DFT results

Li2LuAlC2 (P3m1, no. 156)
functional: r2SCAN+rVV10
magnetic moment: 0.00 μB per formula unit

Ti4C (Cmce, no. 64)
functional: r2SCAN meta-GGA
net magnetisation per formula unit: 0.00 Bohr magnetons

ZnGaSe2 (Pm, no. 6)
functional: r2SCAN+rVV10
magnetic moment: 0.00 μB per formula unit

Pa2GeSi5 (P4/mmm, no. 123)
functional: r2SCAN meta-GGA
magnetic moment per formula unit: 0.00 μB